When phosphorus on the selenium site in Si2Se (Cmcm) (in the growth that favours it most) is calculated with r2SCAN+rVV10 with HSE06 band edges, the E_form (EF at midgap) is 1.01 eV.

We ran r2SCAN with HSE06 band edges on nitrogen on the sulfur site in Ba2LaAg5S6 (C2/m) (site 4i at 0.13 0 0.45, in the growth that favours it most) (remark: further charges may be stable) and found that its E_form (EF at midgap) is 3.79 eV.

When Na on Ca's site in rock-salt CaSe (Fm-3m) (in the growth that favours it most) is calculated with r2SCAN+rVV10 with HSE06 band edges (remark: further charges may be stable), the E_form (EF at midgap) is -0.35 eV.

When chlorine on the selenium site in Ge4Se9 (Pca2_1) (site 4a at 0.15 0.34 0.48, in the growth that favours it most) is calculated with r2SCAN+rVV10 with HSE06 band edges, the E_form (EF at midgap) is 1.28 eV.

We ran r2SCAN with HSE06 band edges on boron on the carbon site in ScAlCO (P6_3mc) (in the growth that favours it most) and found that its E_form (EF at midgap) is 1.87 eV.

We ran r2SCAN with HSE06 band edges on a vacancy on the oxygen sublattice in La2AgP2O (C2/m) (in the growth that favours it most) (remark: further charges may be stable) and found that its E_form (EF at midgap) is 1.93 eV.

We ran r2SCAN with HSE06 band edges on Mg on Cu's site in LaBiCu2O2Se2 (P4mm) (in the growth that favours it most) and found that its E_form (EF at midgap) is 1.99 eV.

When Ge on Zn's site in Zn2GeSiP4 (I-4) (site 2a at 0 0 0, in the growth that favours it most) is calculated with r2SCAN with HSE06 band edges (remark: further charges may be stable), the E_form (EF at midgap) is 0.94 eV.